First-principles data

formula  space group  method  ΔE_hull [meV per atom]  energy of cohesion [eV atom⁻¹]  total density of states (TDOS) at E_F [per eV per atom]  Sommerfeld constant without mass enhancement [mJ/(mol K²)]  density [g/cm^3]
hexagonal Al3CoSc8  #186  DFT-r2SCAN  0.0  4.32  0.21  6.1  3.34
Ba3PBr2  Fddd  r2SCAN+rVV10  0.0  4.09  0.37  5.22  4.66